cubic Al6Ca4O12S in I-43m, cubic / DFT (r2SCAN) (remark: signs depend on the cell's orientation) / r41: 0.90 pm/V
C5H11KO8S in P21 / r²SCAN and r²SCAN+rVV10 (remark: signs depend on the cell's orientation) / r43: -0.04 pm/V / r52: -0.01 pm/V
Y4AgBiS8 in R3m / r²SCAN and r²SCAN+rVV10 (remark: signs depend on the cell's orientation) / r33: 3.74 pm/V / r13: 1.00 pm/V / r51: 0.66 pm/V / r22: 0.24 pm/V
tetragonal Ga2SiS in I-42d, tetragonal / DFT (r2SCAN) (remark: signs depend on the cell's orientation) / r63: 3.23 pm/V / r41: 2.65 pm/V
GaAl3Sb4 in P-43m / r²SCAN and r²SCAN+rVV10 (remark: signs depend on the cell's orientation) / r41: -2.73 pm/V
triclinic BaBS3 in P1, triclinic / r²SCAN and r²SCAN+rVV10 (remark: signs depend on the cell's orientation) / r41: 0.54 pm/V / r21: 0.33 pm/V / r53: 0.29 pm/V / r33: -0.20 pm/V / r31: -0.16 pm/V / r11: -0.03 pm/V
monoclinic ScLiP2O7 in P2_1, monoclinic / DFT (r2SCAN) (remark: signs depend on the cell's orientation) / r22: 1.86 pm/V / r32: 1.18 pm/V / r43: 0.75 pm/V / r61: -0.73 pm/V / r63: -0.54 pm/V / r52: -0.40 pm/V
rhombohedral CaZrO3 (calcium zirconium oxide) in R3c, rhombohedral / DFT (r2SCAN) (remark: signs depend on the cell's orientation) / r33: 9.58 pm/V / r51: 1.44 pm/V / r13: 1.35 pm/V / r22: -1.10 pm/V